Computed values

We ran SG4 on VNi₂Ga₃ [P4/mmm, no. 123] and found that its cell volume V is 74.80 Å³, its number of formula units Z is 1 and its volume per atom is 12.47 Å³. We ran r²SCAN on Ca₈AgPd₃ [P422, no. 89] and found that its cell volume V is 341.4 Å³ and its number of atoms in the cell is 12. When ThRh₂In₂ [Cmc2₁, no. 36] is calculated with rev-vdW-DF2, the cell volume V is 424.0 Å³, the number of formula units Z is 4 and the volume per atom is 21.20 Å³. When Ho2Te3 [Fddd] is calculated with r2SCAN+rVV10, the unit cell volume (80 atoms) is 2723 Å³. We ran r²SCAN on RbKInGa₂ [I4/mmm, no. 139] and found that its unit cell volume is 628.0 Å³ and its number of atoms in the cell is 20. When europium(II) molybdate [I4₁/a, no. 88] is calculated with r²SCAN, the unit cell volume is 332.9 Å³, the number of atoms in the cell is 24 and the volume per atom is 13.87 Å³. When LaB6 [Pm-3m] is calculated with PET-OMat-S (machine-learned potential), the volume of the unit cell is 71.73 Å³ and the number of formula units Z is 1. We ran r²SCAN on Cu₃AlGeS₅ [P1, no. 1] and found that its unit cell volume is 366.6 Å³ and its number of formula units Z is 2. When PdPtNi₃ [Pm, no. 6] is calculated with PBEsol, the volume of the unit cell is 123.3 Å³ and the number of formula units Z is 2. We ran r2SCAN+rVV10 on PaOI [R-3m] and found that its volume of the unit cell (hexagonal axes) is 443.2 Å³, its number of atoms in the cell is 18 and its volume per atom is 24.62 Å³. We ran PBE on ordered CdHf₀.₅Ti₀.₅O₃ [R3, no. 146] and found that its cell volume (hexagonal axes, 30 atoms) is 370.2 Å³ and its volume per atom is 12.34 Å³. When Al₆CuNi₅ [Immm, no. 71] is calculated with PBEsol, the unit cell volume (24 atoms) is 332.7 Å³. We ran r2SCAN+rVV10 on K₂NiTe₂ [Immm, no. 71] and found that its volume of the conventional unit cell (10 atoms) is 305.3 Å³. When Y₂Ti₃MoO₁₂ [P-1, no. 2] is calculated with r²SCAN, the volume of the unit cell is 414.4 Å³, the number of atoms in the cell is 36 and the volume per atom is 11.51 Å³. We ran r²SCAN on VFeGe [Ima2, no. 46] and found that its volume of the conventional unit cell (36 atoms) is 476.3 Å³. When CdAsP [I2₁2₁2₁, no. 24] is calculated with HSE06, the volume of the unit cell is 287.0 Å³ and the number of formula units Z is 4.